Formula, Space group, Case, Method, Remark, Result
PdAg₇F₁₂, "R3̄, no. 148", -, r²SCAN, -, dNN(Pd–F) 1.95 Å; dNN(Ag–F) 2.17 Å
Co₂Mn₂GeSi, "Pmc2₁, no. 26", -, r²SCAN, -, calculated band gap 0.00 eV
Pu2H4Se, R-3m, -, r²SCAN, -, max. atomic-sphere spin moment ms 4.24 μB
Zn₁₆MgCa₂, "R3m, no. 160", -, r²SCAN, "metallic, and in good metals electrons carry most of the heat", bulk/shear modulus ratio 1.70; speed of sound (longitudinal) 4.67 km/s; transverse sound velocity 2.68 km/s; mean sound speed 2.98 km/s; Debye characteristic temperature 351 K; amorphous limit of the lattice thermal conductivity 0.88 W m-1 K-1
Sn₂AgYS₄, "P2/m, no. 10", -, r²SCAN, -, elastic modulus c44 38.0 GPa; elastic modulus c55 35.0 GPa; elastic modulus c66 21.0 GPa; elastic modulus c15 -12.3 GPa; elastic modulus c25 7.5 GPa; elastic modulus c35 -5.3 GPa
C₇H₁₂Li₂O₁₁S, "P1̄, no. 2", -, HSE06, -, calculated band gap 3.74 eV
Mg₃K₂S₄, "P2/c, no. 13", -, r²SCAN+rVV10, -, formation energy from the elements -1.58 eV per atom
PrKTe₂, "R3̄m, no. 166", -, r²SCAN+rVV10, -, √⟨u²⟩ per Cartesian component for K at 298 K 0.142 Å; √⟨u²⟩ per Cartesian component for Pr at 298 K 0.109 Å; √⟨u²⟩ per Cartesian component for Te at 298 K 0.111 Å
TiFeMgO₄, "P4₁, no. 76", -, r²SCAN+U, -, Vzz(Mg) 0.36 ×10²¹ V/m²; magnesium electric field gradient (EFG) asymmetry parameter 0.57; Mg NQCC (absolute value) 1.74 MHz; highest NQR transition frequency for Mg 0.493 MHz; Vzz(Fe) 16.8 ×10²¹ V/m²; iron electric field gradient (EFG) asymmetry parameter 0.45
half-Heusler RuTaSb, -, -, r²SCAN, -, mean energy of the longitudinal polar phonons 35 meV
Ba₂SiSe₂S₂, "P2₁/m, no. 11", -, HSE06, -, formation energy from the elements -1.70 eV per atom
RuB₂, "Pmmn, no. 59", 600 K, r²SCAN, -, median mean free path of heat-carrying phonons 29 nm; median velocity of the phonons responsible for heat conduction 3.7 km/s; median phonon lifetime (heat-carrying modes) 7.7 ps
NaCs₂C₆N₉, "P6₃/m, no. 176", -, HSE06, -, electronic dielectric constant 2.49; refractive index (RI) 1.58; refractive index anisotropy (Δn) 0.326; below-gap reflectance 0.050; αel 24.8 Å³ per formula unit
ordered Hg₀.₅Zn₀.₅Te, "I4̄2d, no. 122", conduction electrons, HSE06 with spin–orbit coupling, -, Seebeck coefficient at 300 K and a carrier concentration of 1e+18 cm⁻³ -160 μV/K; Seebeck coefficient at 300 K and a carrier concentration of 1e+19 cm⁻³ -50 μV/K
CaSrBa₂Sb₂O, "Immm, no. 71", -, r²SCAN with spin–orbit coupling, "The undoped crystal's own electrons and holes change the coefficient by 10 μV/K or more up to 10¹⁹ per cm³ at 900 K, and the second set's often at heavier doping and lower temperature too. Those values hang on the gap, and on giving electrons and holes the same relaxation time. r2SCAN usually makes a gap too narrow. HSE06 gives these bands a gap of 0.76 eV", undoped Seebeck coefficient at 300 K -57 μV/K; undoped Seebeck coefficient at 600 K -39 μV/K; undoped Seebeck coefficient at 900 K -43 μV/K
MnSb3(PO4)4, Pm, -, r²SCAN+U, -, formation energy from the elements -2.10 eV per atom